We ran r2SCAN on tetragonal Ga4ZnRh3La2 (#115) and found that its product of resistivity and electron mean free path along the least favourable axis is 30.6 ×10⁻¹⁶ Ω m².

When Ni5Ga2Ge (I4/mmm) is calculated with r2SCAN, the product of resistivity and electron mean free path along the least favourable axis is 13.9 ×10⁻¹⁶ Ω m².

When orthorhombic BiIn5Mg6 (#65) is calculated with r2SCAN, the product of resistivity and electron mean free path along the least favourable axis is 12.0 ×10⁻¹⁶ Ω m².

We ran r2SCAN on hexagonal GaRhPu (#189) and found that its product of resistivity and electron mean free path along the least favourable axis is 37.3 ×10⁻¹⁶ Ω m².

We ran r2SCAN on monoclinic BiPtMg4 (#15) and found that its product of resistivity and electron mean free path along the least favourable axis is 29.4 ×10⁻¹⁶ Ω m².

When Ba4AuZn2 (Cmcm) is calculated with r2SCAN, the product of resistivity and electron mean free path along the least favourable axis is 70.1 ×10⁻¹⁶ Ω m² and the spin polarization of the current is 9 %.

When tetragonal Ga2CuNi2 (#127) is calculated with r2SCAN, the product of resistivity and electron mean free path along the least favourable axis is 15.7 ×10⁻¹⁶ Ω m².

When tetragonal Al3Y5 (#140) is calculated with r2SCAN, the product of resistivity and electron mean free path along the least favourable axis is 43.1 ×10⁻¹⁶ Ω m².

When trigonal CuCo2 (#164) is calculated with r2SCAN, the product of resistivity and electron mean free path along the least favourable axis is 9.16 ×10⁻¹⁶ Ω m² and the spin polarization of the current is 59 %.

We ran r2SCAN on rhombohedral ZnFe8Nb3 (#160) and found that its product of resistivity and electron mean free path along the least favourable axis is 20.1 ×10⁻¹⁶ Ω m² and its spin polarization of the current is 3 %.

We ran r2SCAN on SrCu5Ge2 (Immm) and found that its product of resistivity and electron mean free path along the least favourable axis is 15.2 ×10⁻¹⁶ Ω m².

When rhombohedral VHf3Se8 (#166) is calculated with r²SCAN+rVV10, the product of resistivity and electron mean free path along the least favourable axis is 954 ×10⁻¹⁶ Ω m² and the spin polarization of the current is 26 %.

We ran r2SCAN on ScMgRh (Pnma) and found that its product of resistivity and electron mean free path along the least favourable axis is 17.6 ×10⁻¹⁶ Ω m².

We ran r2SCAN on tetragonal Ni3CoLa2P4 (#115) and found that its product of resistivity and electron mean free path along the least favourable axis is 43.9 ×10⁻¹⁶ Ω m² and its spin polarization of the current is 28 %.

When Mg5Ag2In (I4/mcm) is calculated with r2SCAN, the product of resistivity and electron mean free path along the least favourable axis is 17.3 ×10⁻¹⁶ Ω m².

We ran r2SCAN on tetragonal Ir2MgSi (#123) and found that its product of resistivity and electron mean free path along the least favourable axis is 14.9 ×10⁻¹⁶ Ω m².